Compound  Space group  Case  Method  Remark  Result
ZrAlCN  R3m  -  PBEsol  -  volume 11 Å^3/atom
Co3Nb3N  Fd-3m  -  PBEsol  -  ρ 9.06 g/cm^3; density of states at the Fermi level 1.08 per eV per atom
ferruccite (NaBF4)  Cmcm  -  PBEsol  without LO-TO splitting  highest Γ-point phonon frequency 1084 1/cm
Nd3CaON3  P4/mmm  temperature: 600, doping: 20  r2SCAN  -  conductivity effective mass at an electron concentration of 10²⁰ cm⁻³ and 600 K 0.26 m0; n-type Fermi surface complexity factor Nv*K* at 10²⁰ cm⁻³ and 600 K 1.8; maximum n-type power factor along the best axis at 600 K (τ = 10 fs) 22.3 μW/(cm K²); conductivity effective mass at a hole concentration of 10²⁰ cm⁻³ and 600 K 0.52 m0; p-type Fermi surface complexity factor Nv*K* at 10²⁰ cm⁻³ and 600 K 4.7; best-axis power factor S²σ at optimal hole doping at 600 K for a relaxation time of 10 fs 91.9 μW/(cm K²)